Calculated properties

Compound	Symmetry	Method	Electron count per formula unit in the interstitial region
Ga2Sc8Si	C2/m, No. 12	r2SCAN	0.27
Be5Ir	F-43m, No. 216	r2SCAN	2.69
Ba7SeS5	Cmcm, No. 63	r2SCAN+rVV10	0.21
ZnZr8	I4/mmm, No. 139	r2SCAN	0.06
SnAu2Y5	I4/mcm, No. 140	r2SCAN	0.28
Sn2InBa6	Immm, No. 71	r2SCAN	0.46